| Crystal | Symmetry | Functional | Density of electronic states g(E) within roughly 0.4 eV on either side of the Fermi level [states/eV per atom] |
|---|---|---|---|
| Pd6Sn2P | P31m | r2SCAN | 0.264 |